Calculated properties

According to r2SCAN+rVV10, triclinic C5H18B9N [P-1] has a n(C 2p) per atom summed over filled states of 2.9, a normalized first moment of the occupied C 2p projected density of states about the VBM of -5.33 eV, a n(H 1s) per atom summed over filled states of 0.8, a normalized first moment of the occupied H 1s projected density of states about the VBM of -4.50 eV, a n(B 2p) per atom summed over filled states of 2.3 and a normalized first moment of the occupied B 2p projected density of states about the VBM of -3.68 eV. At the HSE06+SOC level, conduction-band electrons in cubic TlAuLi2 [F-43m] shows a maximum PF/τ at 300 K of 0.0059 ×10¹⁰ W/(m K² s), a maximum PF/τ at 600 K of 0.022 ×10¹⁰ W/(m K² s) and a maximum PF/τ at 900 K of 0.055 ×10¹⁰ W/(m K² s).